SnSi₄C (Imm2, #44) by DFT (LDA) -> E_f 0.36 eV per atom
V₄SbS₈ (F4̄3m, #216) by DFT-r2SCAN -> mean V Bader volume 9.7 Å3, mean Sb Bader volume 23.0 Å3, mean S Bader volume 24.4 Å3
In₂TeSe (P6₃mc, #186), freestanding sheet, 1 layer thick by r²SCAN+D3(BJ) -> cleaving energy 0.25 J m-2
barium zirconium borate (BaZr(BO₃)₂) (R3̄c, #167) by DFT-r2SCAN -> dimensionless Fröhlich coupling strength for electrons 4.86, electron polaron stabilization energy 292 meV, electron effective mass including polaronic renormalisation 6.0 mₑ, Fröhlich coupling constant α for holes 6.99, average energy of the polar longitudinal-optic modes 58 meV
Bi2MgSnO6 (R3) by DFT-r2SCAN -> dominant Raman mode frequency 77 cm^-1, Raman peak area percent (strongest line) 23, absolute Raman efficiency of the dominant peak 580 ×10⁻⁹ per cm per sr, total Raman scattering efficiency S 2500 ×10⁻⁹ per cm per sr, isotropic average of the electronic dielectric tensor 5.12
Ba₄Bi₂O (I4mm, #107) by r²SCAN's bands fitted to HSE06's (with spin-orbit coupling) -> HSE06 band gap of the underlying bands, including spin–orbit coupling 0.49 eV
IrPtNiSi3 (R3m), on the lattice of CoPtNiSi3 by DFT-r2SCAN -> density of states within about 0.2 eV of the Fermi energy 0.411 states/eV per atom
Mg4Rh5Sn (P4/mmm) by DFT-r2SCAN -> L* 80, a* (CIELAB colour) -2, CIELAB b* 9, C* (CIELAB color) 9